Computed values

| Formula | Space group | Theory | Mean Bader charge (La) [e] | Mean Bader charge (Mg) [e] | Mean Bader charge (Te) [e] |
|---|---|---|---|---|---|
| tetragonal La5MgTe8 | I-4 | r2SCAN+rVV10 | 1.66 | 1.61 | -1.24 |